Calculated properties

- Ge2 Ni9 Sb1 in P4/mmm: r2SCAN real part of the dielectric function at 633 nm -15, Im(ε) at 633 nm 26
- Pd1 Sn1 Ti2 in I4/mmm: r2SCAN real part of the dielectric function at 633 nm 0.45, Im(ε) at 633 nm 17
- Mg6 Y1 Zr1 in P-6m2: r2SCAN real part of the dielectric function at 633 nm -6.4, Im(ε) at 633 nm 21
- Mo5 Sn1 V6 in Immm: r2SCAN real part of the dielectric function at 633 nm -1.8, Im(ε) at 633 nm 30
- Ca5 Sn5 Zn2 in Immm: r2SCAN real part of the dielectric function at 633 nm 4.2, Im(ε) at 633 nm 22
- Pd5 Sc2 Zr1 in Pbam: r2SCAN real part of the dielectric function at 633 nm -0.16, Im(ε) at 633 nm 16
- Ir1 Ni1 in P4/mmm: r2SCAN real part of the dielectric function at 633 nm -28, Im(ε) at 633 nm 30
- YScIr2 in P4/mmm: r2SCAN real part of the dielectric function at 633 nm -9.6, Im(ε) at 633 nm 12
- C2 Rh1 Ta4 in Cmcm: r2SCAN real part of the dielectric function at 633 nm 1.0, Im(ε) at 633 nm 24
- Ge2 Sc6 Se3 Sn1 in C2/m: r2SCAN real part of the dielectric function at 633 nm 4.2, Im(ε) at 633 nm 14
- Gd3 O1 Zr1 in Pm-3m: r2SCAN real part of the dielectric function at 633 nm -3.0, Im(ε) at 633 nm 18
- HoCoSi2 in Cmcm: r2SCAN real part of the dielectric function at 633 nm 1.2, Im(ε) at 633 nm 11
- Au1 La1 Zn11 in C2/m: r2SCAN real part of the dielectric function at 633 nm -12, Im(ε) at 633 nm 33
- Eu1 Pd3 S4 in Pm-3n: r2SCAN real part of the dielectric function at 633 nm 9.0, Im(ε) at 633 nm 15
- Mo1 Pd1 Ti2 in Fm-3m: r2SCAN real part of the dielectric function at 633 nm 3.4, Im(ε) at 633 nm 26
- Sb1 Sc2 Zn1 in Amm2: r2SCAN real part of the dielectric function at 633 nm 6.4, Im(ε) at 633 nm 12
- Fe1 Ga1 Pt1 Ru1 in F-43m: r2SCAN real part of the dielectric function at 633 nm 13, Im(ε) at 633 nm 26
- Ag6 Al1 Ga1 in R-3: r2SCAN real part of the dielectric function at 633 nm -19, Im(ε) at 633 nm 15
- Al1 Au3 Sr4 in Pmm2: r2SCAN real part of the dielectric function at 633 nm -5.8, Im(ε) at 633 nm 7.1
- Cu1 Ni2 Zn3 in P4/mmm: r2SCAN real part of the dielectric function at 633 nm -10, Im(ε) at 633 nm 11
- Ag1 Ir1 Mg4 in C2/m: r2SCAN real part of the dielectric function at 633 nm -5.3, Im(ε) at 633 nm 14
- Mg6AgZn5 in Cmmm: r2SCAN real part of the dielectric function at 633 nm -30, Im(ε) at 633 nm 10
- Ca1 Ir1 La1 Pd1 in F-43m: r2SCAN real part of the dielectric function at 633 nm -4.3, Im(ε) at 633 nm 17
- Ag1 Ca1 Co1 Ge1 in P4/nmm: r2SCAN real part of the dielectric function at 633 nm -5.1, Im(ε) at 633 nm 12